First-principles data

Within DFT-r2SCAN, Nd2MoO6 (I41/acd) is found to have an average QTAIM atomic volume of Nd of 16.5 Å3, an average QTAIM atomic volume of Mo of 9.8 Å3 and an average QTAIM atomic volume of O of 14.3 Å3. Sn₂PbRb₂S₄ (C2/m, No. 12) was studied in r2SCAN+rVV10, where its EFG tensor eigenvalue Vzz for Rb equals -3.72 ×10²¹ V/m², its asymmetry parameter of the electric field gradient at Rb equals 0.73, its Rb quadrupolar coupling magnitude equals 12.0 MHz, its maximum rubidium nuclear quadrupole resonance (NQR) frequency equals 6.52 MHz, its EFG tensor eigenvalue Vzz for Pb equals -6.28 ×10²¹ V/m² and its asymmetry parameter of the electric field gradient at Pb equals 0.72. Within r2SCAN+U, RuFe₂Sr₃O₉ (P3̄m1, No. 164) (remark: has imaginary modes; without LO-TO splitting) is found to have a highest Γ-point phonon frequency of 773 cm-1. Ga_Ge in beta-GeSe₂ (P2₁/c, No. 14) (4e site at (0.33, 0.69, 0.23), most favorable growth conditions for the defect) was studied in r2SCAN+rVV10 with HSE06 band edges, where its energy of defect formation with the Fermi level at the gap centre equals 0.27 eV. V₂Si₂O₇ (P1̄, No. 2) was studied in derived from the RPA on the spins' coupling (on r2SCAN+U's orbitals), where its EFM − E_AFM for the lowest antiparallel configuration (RPA) equals 6.1 meV per magnetic atom. Within DFT-r2SCAN, VAgAsO₆ (C2/c, No. 15) (remark: without LO-TO splitting) is found to have a highest Γ-point phonon frequency of 735 cm-1. Within DFT-r2SCAN, AlInSr₂ (Amm2, No. 38) is found to have a free-carrier plasma energy without interband screening of 3.41 eV, a lowest bare plasma energy over all polarisations of 1.64 eV, a lowest plasmon frequency of 10.41 eV, a −ε1/ε2 at 633 nm of 0.23, a solar absorptance of an opaque sample of 44 % and a T_vis of a 10 nm film of 36 %. TiAg3 (P4/nmm) was studied in DFT-r2SCAN, where its mean atomic volume equals 17.2 Å3/atom. Zn₂Ni₅GeB₂ (P4/mbm, No. 127) was studied in DFT-r2SCAN, where its free-carrier plasma energy without interband screening equals 3.91 eV, its lowest bare plasma energy over all polarisations equals 3.19 eV, its lowest plasmon frequency equals 15.60 eV, its −ε1/ε2 at 633 nm equals 0.29, its solar absorptance of an opaque sample equals 40 % and its T_vis of a 10 nm film equals 32 %. AuMgCsSeS (C2/m, No. 12) was studied in MACE-MPA-0 (machine-learned potential), where its vt (polycrystal) equals 1.154 km s⁻¹ and its ΘD (elastic) equals 122.7 K. Sb_Te in ZnTe (P6₃mc, No. 186) (Wyck. 2b, frac. coords. 1/3 2/3 0.47) was studied in DFT-HSE06, where its (0/-1) level relative to the valence band maximum equals 0.37 eV and its (0/-1) level's depth below the conduction band minimum equals 1.95 eV. F-43m GaAs(110) on P-4m2 AlGaAs2(100) [zincblende (110)] was studied in r2SCAN+rVV10, where its work of separation equals 1.86 J/m2, its shortest nearest-neighbour distance across the interface equals 2.45 Å and its interface dipole (ID) equals 0.0539 eV. Within DFT-r2SCAN, MgBiO₂F (P4mm, No. 99) is found to have an enthalpy of formation of -2.38 eV/atom. SnRh₃La₆ (P2₁/m, No. 11) was studied in DFT-r2SCAN, where its average Bader charge of La equals 1.21 e, its average Bader charge of Rh equals -1.84 e and its average Bader charge of Sn equals -1.74 e. Within Boltzmann equation in PET-MAD, on a structure that the potential relaxed and DFT didn't, Sb₂S₂O₉ (P1̄, No. 2) (temperature: 300) is found to have a mean ratio of phonon linewidth to phonon frequency at room temperature from the Boltzmann equation with MLIP force constants of 17.20 %. Within r2SCAN+rVV10, Rb₂TeI₄ (I4/mmm, No. 139) is found to have an average electron effective mass of 0.51 m_0. C4H12I6O4Ta2 (P-1) was studied in r2SCAN+D3(BJ)-ATM, where its direction-averaged hole mass mh (harmonic mean) equals 2.162 m_0. Within Meep, on r2SCAN, pilsenite (Bi₄Te₃) (gap: HSE06, wavelength: 248, period: 100, width: 30, height: 150) is found to have a wire grid polarizer contrast ratio at 248 nm of 9.5 dB and a wire-grid transmittance T at λ = 248 nm of 37 %. Within DFT-r2SCAN, Pb3MoO6 (R-3) (remark: without LO-TO splitting) is found to have a highest Γ-point phonon frequency of 723 cm-1. Within DFT-r2SCAN, Ta₅Ge₃B (P6₃/mcm, No. 193) is found to have a volumetric mass density of 13.81 g/cm^3, a signed distance to the hull of all other phases (positive above) of 12 meV/atom, a cohesion energy of 6.90 eV/atom and an electronic DOS g(EF) of 0.43 per eV per atom. Within DFT-r2SCAN, Ga₅AgSe₄S₄ (P4̄2m, No. 111) is found to have a square root of the per-axis mean-square displacement (MSD) of Ag at 298 K of 0.158 Å, a square root of the per-axis mean-square displacement (MSD) of Ga at 298 K of 0.103 Å, a square root of the per-axis mean-square displacement (MSD) of Se at 298 K of 0.111 Å and a square root of the per-axis mean-square displacement (MSD) of S at 298 K of 0.099 Å. Ta₆O (C2/m, No. 12) (biaxial ε∥ = +2.4%, (001) plane) was studied in DFT-r2SCAN, where its lowest optical-branch frequency at the BZ center (negative for an imaginary mode) equals 103.4 cm-1. Ca₃Sr (Pmm2, No. 25) was studied in DFT-r2SCAN, where its smallest calcium–calcium separation d_min equals 3.99 Å and its minimum Sr–Ca interatomic distance equals 4.03 Å. rocksalt CsF (Fm3̄m, No. 225) was studied in DFT-r2SCAN, where its Cs-projected ⟨ωph⟩ equals 61 cm-1 and its F-projected ⟨ωph⟩ equals 150 cm-1. Within DFT-HSE06, NiPrO₃ (R3̄c, No. 167) (remark: 4f levels left out) is found to have a theoretical energy band gap of 0.00 eV. Within DFT-r2SCAN, SrCl₂O₄ (Ccce, No. 68) is found to have a r²SCAN bandgap excluding SOC of 2.71 eV. PtLaSb (F4̄3m, No. 216) was studied in DFT-r2SCAN, where its average electron effective mass equals 0.03 m_0. ZnRu₆Ti₅ (Immm, No. 71) was studied in DFT-r2SCAN, where its Ti 3d contribution to N(EF) in states per eV per Ti atom equals 0.42, its Ru 4d contribution to N(EF) in states per eV per Ru atom equals 0.37 and its Zn 3d contribution to N(EF) in states per eV per Zn atom equals 0.040. PtPd₂MnO₆ (Cmmm, No. 65) was studied in DFT-r2SCAN, where its mean atomic volume equals 11.2 Å3/atom. Ga₄Sc₂Y (Immm, No. 71) was studied in DFT-r2SCAN, where its per-atom electron population of the occupied Y(4d) states equals 2.0, its occupied Y 4d band center relative to the Fermi level equals -2.07 eV, its per-atom electron population of the occupied Sc(3d) states equals 1.7, its occupied Sc 3d band center relative to the Fermi level equals -1.40 eV, its per-atom electron population of the occupied Ga(4s) states equals 1.0 and its occupied Ga 4s band center relative to the Fermi level equals -6.75 eV. the Ge₂Si(101) surface (I4₁/amd, No. 141) (11.6-Å-thick slab passivated with hydrogen) was studied in DFT (LDA), where its CBM depth below vacuum equals 3.62 eV. InSbO₃ (R3m, No. 160) was studied in DFT-r2SCAN, where its total-energy difference E(nonpolar reference) − E(polar) equals 751 meV/atom.